Simulation summary

When a random alloy of VxMo1−xP4 (x = 0.25) (No. 15) is calculated with r2SCAN, the ΔH_mix is 1.0 meV atom⁻¹, the interaction parameter Ω is 0.027 eV per shared site, the D_calc is 4.26 g/cm3 and the excess volume relative to Vegard's law is -0.5 %. We ran r2SCAN+U on a random alloy of CaVxZr1−xO3 (x = 0.875) (No. 62) and found that its ΔH_mix is 10.9 meV atom⁻¹, its interaction parameter Ω is 0.499 eV per shared site, its D_calc is 4.33 g/cm3 and its excess volume relative to Vegard's law is 0.4 %. We ran r2SCAN+rVV10 on a random alloy of CdSnAsP (No. 122) and found that its ΔH_mix is 3.2 meV atom⁻¹, its interaction parameter Ω is 0.025 eV per shared site, its D_calc is 5.27 g/cm3 and its excess volume relative to Vegard's law is -0.1 %. When a random alloy of Ag1−xHfx (x = 0.25) (No. 194) is calculated with r2SCAN, the ΔH_mix is 86.0 meV atom⁻¹, the interaction parameter Ω is 0.459 eV per shared site, the D_calc is 11.38 g/cm3 and the excess volume relative to Vegard's law is -1.0 %.